## Ti3AuN (space group Pm-3m)
GGA-PBEsol results
volume: 13.7 Å³ per atom

## La<sub>3</sub>NSc (space group #221)
GGA-PBEsol results
lowest optical phonon at the zone centre (negative if imaginary): 73.52 cm⁻¹
electron-phonon coupling constant λ: 0.689
electrons' mean free path at 300 K: 3.005 nm